Computed values

Formula & Symmetry & Case & Theory & Remark & Result \\
\hline
MgHfRh2 & P4/mmm & - & r2SCAN meta-GGA & - & real part ε_1 of the complex permittivity for 633 nm light -5.3; imaginary part of the dielectric function at 633 nm 16 \\
SrZn2O3 & Immm, orthorhombic & conduction-band electrons & r²SCAN with spin–orbit coupling & - & S (600 K, doping 1e+18 cm⁻³) -432 uV/K; S (600 K, doping 1e+19 cm⁻³) -239 uV/K; S (600 K, doping 1e+20 cm⁻³) -85 uV/K \\
RbAgRhCl6 & P312, trigonal & - & r²SCAN+rVV10 & - & nearest-neighbour Rh–Cl distance 2.34 Å; nearest-neighbour Ag–Cl distance 2.61 Å; nearest-neighbour Rb–Cl distance 3.22 Å \\
strontium magnesium tungstate & P2_1/c, monoclinic & - & r2SCAN meta-GGA & - & nearest-neighbour W–O distance 1.92 Å; nearest-neighbour Mg–O distance 2.06 Å; nearest-neighbour Sr–O distance 2.56 Å \\
Cu6HfTaTe7I & R3m, rhombohedral & temperature: 300 & r²SCAN+rVV10 & - & r2SCAN BTE lattice thermal conductivity along c at 300 K 1.86 W/mK \\
HfGaGe & Cmcm, orthorhombic & - & r2SCAN meta-GGA & - & magnitude of e²qQ/h at the Ga site 12.5 MHz; max. NQR freq. (Ga) 6.39 MHz; Ge-site V_zz 16.4 ×10²¹ V/m²; electric field gradient asymmetry η at the germanium nucleus 0.30; magnitude of e²qQ/h at the Ge site 77.6 MHz; max. NQR freq. (Ge) 12.8 MHz \\
Ba2BiS3 & Immm, orthorhombic & - & r²SCAN+rVV10 & - & density of states at the Fermi level with spin-orbit coupling 0.10 per eV per atom \\
3R-Lu2CCl2 & - & - & r²SCAN+rVV10 & - & occupation n_5d per Lu atom 1.9; occupation n_4f per Lu atom 14; barycentre of the filled part of the Lu 4f band referenced to the valence band edge E_v -3.45 eV; occupation n_2p per C atom 3.5; barycentre of the filled part of the C 2p band referenced to the valence band edge E_v -0.89 eV; occupation n_3p per Cl atom 5.3 \\
Cu2NiMn3(PO4)6 & P1, triclinic & - & r²SCAN+U & - & energy above hull (E_hull) 64 meV/atom; volumetric mass density 3.72 g/cm3 \\
C8H10I2 & C2/c, monoclinic & - & r²SCAN+rVV10 & - & electron effective mass along [010] 1.3 m_e; m_e* (9° from [001]) 2.5 m_e; electron effective mass m* along a direction tilted 9° from the reciprocal axis a* 3.9 m_e \\
α-germanium & - & oxygen in an interstitial position next to oxygen in an interstitial position (O_i–O_i) & HSE06 hybrid DFT & - & binding energy E_b (isolated defects minus complex) for (O_i–O_i)[0] from O_i[0] + O_i[0] 0.53 eV \\
maghrebite (MgAl2(AsO4)2(OH)2·8H2O) & - & - & r2SCAN meta-GGA & - & mean Bader basin volume V_Bader of Mg 4.7 Å3; mean Bader basin volume V_Bader of Al 3.2 Å3; mean Bader basin volume V_Bader of H 1.8 Å3; mean Bader basin volume V_Bader of As 7.6 Å3; mean Bader basin volume V_Bader of O 16.0 Å3 \\
Mg4CuSe5 & Immm & - & MACE-MPA-0 (machine-learned potential) & - & mean atomic volume 20.3 Å³ per atom \\
EuSc3(BO3)4 & C2/c & - & r2SCAN meta-GGA & - & energy above hull (E_hull) 11 meV/atom; cohesion energy 6.86 eV/atom; volumetric mass density 3.98 g/cm3 \\
DyMoO4Cl & C2/m, monoclinic & hydrogen in an interstitial position (H_i), growth conditions most conducive to defect formation & r²SCAN with HSE06 band edges & - & E_form (E_F at midgap) 0.68 eV \\
CdGa4As4Se & R3m, rhombohedral & selenium-on-arsenic antisite (Se_As), site at 0 0 0.05, multiplicity 3, Wyckoff letter a & HSE06 hybrid DFT & - & E(0/+) - E_VBM 1.11 eV; E_CBM - E(0/+) 0.00 eV \\
SrAl2Te4 & P4/nbm & - & r²SCAN+rVV10 and r²SCAN & - & dimensionless Fröhlich coupling strength for electrons 0.742; stabilisation energy of the electron polaron 18 meV; conduction-band polaron mass 0.33 m_e; averaged LO-phonon energy E_LO 23 meV \\
Ni5LiP & P4/mmm, tetragonal & uniaxially strained by +3% along [110] & r²SCAN-L & - & net magnetic moment μ 0.13 μB per atom \\
NaAlP2Se6 & C2, monoclinic & 2D sheet, 2-layer-thick film & r²SCAN+rVV10 & - & CBM depth below vacuum 3.87 eV \\
Nb4W2CoAl & R-3m & - & HSE06 hybrid DFT & doubtful: it includes the strain energy of another functional's geometry & E_form -0.12 eV/atom \\
Co2NiPt9 & P4/mmm & - & r2SCAN meta-GGA & - & ⟨q_Bader⟩(Co) 0.79 e; ⟨q_Bader⟩(Ni) 0.53 e; ⟨q_Bader⟩(Pt) -0.23 e \\
Cu2InAlSe2S2 & P1, triclinic & calculated at 300 K & r2SCAN meta-GGA & - & single-grain lattice thermal conductivity κ_l (a axis, 100 nm grain) 2.1 W/mK; lattice contribution to the thermal conductivity along b within one grain of size 100 nm 2.1 W/mK; phonon thermal conductivity in the c direction inside one 100 nm grain 2.2 W/mK \\
Na3ThF7 & Cm & - & r²SCAN shifted to the HSE06 gap with spin–orbit coupling & - & direct absorption onset at α = 1 μm⁻¹ 8.26 eV; theoretical absorption onset energy minus bandgap 0.47 eV; direct absorption onset at α = 10 μm⁻¹ 9.19 eV; 589 nm absorption coefficient due to k-conserving transitions 0.00 per μm; ideal solar cell efficiency for a 0.5 μm thick absorber with direct absorption only 0.0 % \\
SrRh2As2 & I4/mmm, tetragonal & (100) slab, 4.0 Å slab & PBEsol+DMFT & - & long-time d-shell moment in the paramagnet (maximum over sites) 0.088 μ_B; largest instantaneous d-shell magnetic moment 1.162 μ_B; mass enhancement m*/m 1.062 \\
Sr2La2Cr3MoO12 & C2/m, monoclinic & - & r²SCAN+U & - & magnitude of e²qQ/h at the La site 38.2 MHz; max. NQR freq. (La) 8.13 MHz; Mo-site V_zz 5.17 ×10²¹ V/m²; electric field gradient asymmetry η at the molybdenum nucleus 0.55; magnitude of e²qQ/h at the Mo site 2.75 MHz; max. NQR freq. (Mo) 0.784 MHz \\
In4GaP4Bi & Imm2, orthorhombic & - & HSE06 hybrid DFT & - & mean atomic volume 26.7 Å³ per atom \\
ZrTiNi2Ge4 & P4mm, tetragonal & at 5 GPa & r2SCAN meta-GGA & - & frequency of the lowest Γ-point optical mode (negative values denote imaginary frequencies) 102.7 cm^-1 \\
Li6Ce2UN6 & P-31m, trigonal & - & r2SCAN meta-GGA & - & mean atomic volume 12.0 Å³ per atom \\
Ag2GaAlO4 & P-3m1, trigonal & conduction-band electrons & HSE06 with spin–orbit coupling & - & S (600 K, doping 1e+18 cm⁻³) -487 uV/K; S (600 K, doping 1e+19 cm⁻³) -292 uV/K; S (600 K, doping 1e+20 cm⁻³) -121 uV/K \\
bismuth niobate & C2/c, monoclinic & - & r2SCAN meta-GGA & - & average electron effective mass 0.63 m_e \\
Li2MgIn & Fm-3m & - & r2SCAN meta-GGA & - & L* 86; color coordinate a* -9; CIE b* -6; C* 11 \\
KTi2H2F11 & P-1, triclinic & (001) slab, terminated by F over K & r2SCAN meta-GGA & - & surface energy 0.11 J/m^2 \\